Computed values

When hcp Ru (P63/mmc) is calculated with GGA-PBEsol, the cell volume is 26.64 Å³, the number of atoms in the cell is 2 and the volume per atom is 13.32 Å³.
We ran r²SCAN+rVV10 on Sb$_3$Sn$_2$ (R$\bar{3}$m) and found that its cell volume (hexagonal axes, 15 atoms) is 429.8 Å³.
When NaNbO$_2$ (P6$_3$/mmc) is calculated with r²SCAN+rVV10, the cell volume (Z = 2) is 86.32 Å³.
We ran r²SCAN on MoNb$_4$Se$_{10}$ (R3m) and found that its cell volume (hexagonal axes, Z = 3) is 1041 Å³.
When In$_4$STe$_3$ (Fmm2) is calculated with r²SCAN-L, the cell volume is 1016 Å³ and the number of formula units Z is 4.
We ran revPBE+D3 on chalcopyrite CuGaTe2 (I-42d) and found that its cell volume (Z = 4) is 425.1 Å³.
When Al$_5$As$_6$In (P$\bar{3}$1m) is calculated with HSE, the cell volume (12 atoms) is 226.9 Å³.
When Ca$_6$IrMg$_2$ (Fm$\bar{3}$m) is calculated with r²SCAN, the cell volume (36 atoms) is 1266 Å³ and the volume per atom is 35.18 Å³.
When Cu6SiO8 (F-43m) is calculated with SevenNet-0 (machine-learned potential), the cell volume (Z = 4) is 860.7 Å³.
When O$_6$Sn$_2$TiZr (P4mm) is calculated with MACE-MPA-0 (machine-learned potential), the cell volume is 151.2 Å³, the number of formula units Z is 1 and the volume per atom is 15.12 Å³.
When CdMgS$_2$ (Cm) is calculated with LDA, the cell volume (16 atoms) is 374.2 Å³.
We ran r²SCAN on NiPd$_2$Ta (P4/mmm) and found that its cell volume is 57.22 Å³, its number of atoms in the cell is 4 and its volume per atom is 14.31 Å³.
When Sc6PdCu5 (Cmmm) is calculated with r²SCAN, the cell volume is 410.6 Å³ and the number of formula units Z is 2.
When CsHf$_3$N$_4$ (P$\bar{6}$m2) is calculated with r²SCAN, the cell volume (8 atoms) is 114.3 Å³.
We ran HSE on Hg$_2$Pb$_2$SeTe$_3$ (P$\bar{4}$m2) and found that its cell volume is 315.0 Å³, its number of atoms in the cell is 8 and its volume per atom is 39.37 Å³.
We ran GGA-PBEsol on Ni$_2$Ti$_3$Zn (P4/mmm) and found that its cell volume (Z = 1) is 82.08 Å³.